Calculated properties

| Crystal | Space group | Case | Functional | Remark | Magnetic moment per atom [μ_B/atom] |
|---|---|---|---|---|---|
| As8KNi8Tb3 | P4/mmm | - | DFT (r2SCAN) | 4f moments left out | 0.00 |
| BaV2F6 | P-31m | - | PBEsol+SOC | not the ground state | 0.67 |
| F9Ni2SrTl3 | P-3m1 | - | r2SCAN+U | - | 0.00 |
| MnO4Rb3 | I-42m | - | DFT (PBEsol) | - | 0.25 |
| double perovskite Br6Cs2NaSc | - | - | r2SCAN+rVV10 | - | 0.00 |
| LuAlTe3 | Pnnm | - | HSE06+D3 | - | 0.00 |
| CsCuTe4 | P212121 | - | r2SCAN+rVV10 | - | 0.00 |
| NpSb2 | Cmce | - | DFT (PBEsol) | - | 1.24 |
| HfMoNbS6 | R3 | - | DFT-LDA | not the ground state | 0.00 |
| beta-Mg24Y5 | - | - | DFT (r2SCAN) | - | 0.02 |
| Zn4MoN4 | I-4 | - | DFT (r2SCAN) | - | 0.00 |
| NbSnTi | P6_3/mmc | - | DFT (r2SCAN) | - | 0.00 |
| Ga5O12Sc3 | Ia-3d | - | DFT (r2SCAN) | - | 0.00 |
| Au3F48IP8Sb4 | P-1 | - | HSE06+D3 | - | 0.00 |
| Ag2Br6CdCu | P1 | - | r2SCAN+rVV10 | - | 0.00 |
| Cl8Pb2PuTl | P2/m | - | r2SCAN+U | - | 0.42 |
| CuFeCoSnGe | Pmma | spins up-up-down-down | DFT-LDA | - | 0.00 |
| Cu3Li2 | I4/mmm | - | DFT (r2SCAN) | - | 0.00 |
| Al4MnRh5 | P4/mmm | - | DFT (r2SCAN) | - | 0.47 |
| CrO6Sr2Ta | I4/m | - | r2SCAN+U | - | 0.00 |
| Cr2La3N6 | I4/mmm | - | OFR2 | doubtful | 0.20 |
| KMnScTe3 | Cmcm | - | r2SCAN+rVV10 | - | 0.00 |
| Ni3O8V2 | Cmce | - | hybrid DFT (HSE06) | - | 0.46 |
| AsSSb2Sr6 | P2_1/c | - | r2SCAN+rVV10 | - | 0.10 |
| CaGeSe2 | Pm | - | r2SCAN+rVV10 | - | 0.00 |
| CsInRbSb2 | Cmcm | - | r2SCAN+rVV10 | - | 0.00 |
| CrCsO2P2Se5 | P1 | - | r2SCAN+rVV10 | - | 0.00 |
| AsBrTe | C2/m | - | r2SCAN+rVV10 | - | 0.00 |
| Cd2O5Sc2 | C2/m | - | r2SCAN+rVV10 | - | 0.00 |
| IrNi4 | I4/m | - | hybrid DFT (HSE06) | - | 0.87 |
| MnZr4 | I4/m | - | DFT (r2SCAN) | - | 0.00 |
| CoRhV2 | P4/mmm | - | DFT (r2SCAN) | - | 0.00 |